Task: estimate the r2SCAN result for a (110)-oriented film of MnCoPtGa (thickness ~8 Å, Ni replacing the outermost Co atoms).
Answer: DOS within ~0.2 eV of EF 0.436 states/eV per atom, degree of spin polarisation around EF -8.04 % and max. atomic spin moment ms 4.158 μ_B

Task: estimate the r2SCAN with HSE06 band edges result for As on S's site in RbPt2S3 (space group R-3m) (in the growth that favours it most).
Answer: E_form at the VBM (q = +1) 0.58 eV, E_form at the VBM (q = 0) 1.20 eV and E_form at the VBM (q = -1) 2.32 eV

Q: What does r2SCAN + spin-orbit coupling give for Sr2GeSe2S2 (space group Ama2)?
A: The spin-orbit-induced spin splitting in the valence band is 0.00 meV, the linear spin-splitting coefficient for holes is 0.15 eV Å and the conduction-electron spin splitting is 0.00 meV.

Task: estimate the r2SCAN result for FeCoIr2 (space group P4/mmm).
Answer: DOS(EF) 0.61 per eV per atom